Simulation summary

We ran DFT-r2SCAN on the (100) face of D03 Cu3Sn (outermost layer a half-occupied layer of Cu, subsurface CuSn) and found that its surface energy is 0.8 J/m2.
When the (0001) face of TiTaAuN (titanium tantalum gold nitride) (space group P-3m1) is calculated with DFT-r2SCAN, the surface energy is 1.1 J/m2.
When the (11-20) surface of YPt2Al (space group R-3m) (4.3 Å film) is calculated with DFT-PBEsol, the surface energy is 1.6 J/m2.
When the (100) surface of PtZn3 (space group I4/mmm) (3.8 Å film) is calculated with AM05 (remark: doubtful: it includes the strain energy of another functional's geometry), the surface energy is 1.8 J/m2.
When the (10-14) face of AsSbSc2 (space group R-3m) is calculated with DFT-r2SCAN, the surface energy is 0.7 J/m2.
When the (101) face of Pb2LaCu3O7 (lead lanthanum copper oxide) (space group Pmmm) is calculated with DFT-r2SCAN (remark: perhaps lowered by a distortion), the surface energy is 0.5 J/m2.
When the (10-11) face of Zr3Ti2Si3 (zirconium titanium silicide) (space group P63/mcm) is calculated with DFT-r2SCAN, the surface energy is 2.2 J/m2.
When the (310) surface of A15 Zr3Au (space group Pm-3n) is calculated with r²SCAN+rVV10, the surface energy is 2.2 J/m2.
We ran N12 on the (110) face of RuFeP4 (ruthenium iron phosphide) (space group P2/m) (thickness t = 12.2 Å) (remark: doubtful: it includes the strain energy of another functional's geometry) and found that its surface energy is 1.6 J/m2.
In experiments on Fe (bcc, Im-3m), the mean surface energy is 2.1 J/m². We ran DFT-r2SCAN on the (110) face of bcc elemental iron (thickness t = 7.9 Å) and found that its surface energy is 2.5 J/m2.
When the (11-20) face of Hf-Ni-Cu-Ga compound Hf2NiCu3Ga2 (space group P3m1) (thickness t = 10.3 Å) is calculated with HSEsol (remark: doubtful: it includes the strain energy of another functional's geometry), the surface energy is 2.2 J/m2.
When the (211) face of Ti-Tc-Fe compound Ti2TcFe (space group P4/mmm) is calculated with DFT-r2SCAN, the surface energy is 2.7 J/m2.
When the (100) surface of Hf4TiN5 (space group I4/m) (ending in HfN over HfN and TiN) is calculated with DFT-r2SCAN, the surface energy is 2.1 J/m2.
We ran DFT-r2SCAN on the (0001) face of B2OSc2 (space group R-3m) and found that its surface energy is 2.2 J/m2.
We ran PET-OMat-S (machine-learned potential) on the (110) face of Au-Zn-Al compound Au2Zn2Al (space group Cmc21) (thickness t = 12.5 Å) (remark: doubtful: the cells may differ in a second way, such as a distortion that only some of them made, so their differences needn't come from the stated change) and found that its surface energy is 0.9 J/m2.
We ran DFT-r2SCAN on the (100) surface of Ba2YAlO5 (space group P21/c) (ending in O over Ba) and found that its surface energy is 1.3 J/m2.
We ran DFT-r2SCAN on the (103) face of LaPd2Si2 (lanthanum palladium silicide) (space group I4/mmm) (outermost layer Pd, subsurface Si) and found that its surface energy is 1.2 J/m2.
When the (111) face of NdRu2B2 (neodymium ruthenium boride) (space group Fddd) is calculated with DFT-r2SCAN, the surface energy is 1.8 J/m2.
When the (11-20) surface of Cd3Hg2Se5 (space group R3m) (8.6 Å film) is calculated with BEEF-vdW (remark: doubtful: it includes the strain energy of another functional's geometry), the surface energy is 0.3 J/m2.
When the (10-14) face of MnHfO3 (manganese hafnium oxide) (space group R-3) (outermost layer O, subsurface 2 O) is calculated with r²SCAN+U, the surface energy is 1.0 J/m2.
We ran DFT-r2SCAN on the (10-10) face of Hf-Sn compound HfSn2 (space group P6222) and found that its surface energy is 1.2 J/m2.
We ran DFT-r2SCAN on the (001) face of paracostibite (cobalt sulfoantimonide) (outermost layer S, subsurface Co) and found that its surface energy is 0.8 J/m2.
When the (01-15) face of AlCdSbTe (space group R3m) is calculated with r²SCAN+rVV10 (remark: may be polar), the surface energy is 0.7 J/m2.
When the (100) face of La-Pd-In compound LaPdIn4 (space group Cmcm) (outermost layer LaPdIn4, subsurface LaPdIn4) is calculated with DFT-r2SCAN, the surface energy is 0.8 J/m2.
We ran DFT-r2SCAN on the (111) face of AgPd5Se8 (silver palladium selenide) (space group F-43m) and found that its surface energy is 0.5 J/m2.
When the (10-1) surface of K2NdAs5O15 (space group Cc) is calculated with DFT-r2SCAN, the surface energy is 0.5 J/m2.
We ran DFT-r2SCAN on the (110) face of Ti-Ru-Ga compound Ti4Ru5Ga (space group P4/mmm) (thickness t = 8.6 Å) and found that its surface energy is 2.7 J/m2.
We ran DFT-r2SCAN on the (010) face of Ca3Gd4NaNbO28Ta4Ti3 (space group P1) and found that its surface energy is 1.3 J/m2.
We ran DFT-r2SCAN on the (331) face of Re-Co compound ReCo2 (space group Fd-3m) and found that its surface energy is 3.1 J/m2.
When the (010) surface of Mg2OSe (space group Pmmn) (ending in Mg2OSe over Mg2OSe) is calculated with DFT-r2SCAN, the surface energy is 1.0 J/m2.
We ran DFT-r2SCAN on the (10-12) face of BaTa2O6 (barium metatantalate) (space group P-31m) and found that its surface energy is 0.7 J/m2.
When the (331) face of Mg3ZnSe4 (magnesium zinc selenide) (space group P-43m) is calculated with r²SCAN+rVV10, the surface energy is 0.8 J/m2.